- ScHf3 [P63/mmc]: MACE-MPA-0 (machine-learned potential) unit cell volume (8 atoms) 180.1 Å³, volume per atom 22.51 Å³
- Ga2Al6N4SbAs3 [#8]: PET-OMat-S (machine-learned potential) unit cell volume (32 atoms) 557.2 Å³
- strontium hexafluoroaurate(V) [#115]: r2SCAN+rVV10 unit cell volume (Z = 1) 240.5 Å³
- Sr2HgF6 [#71]: SevenNet-0 (machine-learned potential) unit cell volume 291.3 Å³, number of formula units Z 2
- hexagonal zinc telluride [#186]: DFT (PBE) unit cell volume 117.1 Å³, number of atoms in the cell 4, volume per atom 29.28 Å³
- ordered HgS0.25Se0.75 [#156]: DFT (r2SCAN) unit cell volume 230.6 Å³, number of atoms in the cell 8, volume per atom 28.83 Å³
- Y2ZnSi [#11]: DFT (r2SCAN) unit cell volume 183.3 Å³, number of atoms in the cell 8, volume per atom 22.91 Å³
- ZrSn2S4Se2 [C2/m]: optB88-vdW unit cell volume (Z = 2) 446.2 Å³
- CdCuTeF [#129]: hybrid DFT (HSE06) unit cell volume 146.8 Å³, number of atoms in the cell 8
- gallium orthotantalate [#216]: PBEsol+U unit cell volume (24 atoms) 603.1 Å³
- Ba3Zn2Sn4 [#12]: DFT (r2SCAN) unit cell volume (Z = 2) 591.6 Å³
- Al5AsSb4 [#44]: PET-MAD-S 1.6 (machine-learned potential) unit cell volume 562.5 Å³, number of formula units Z 2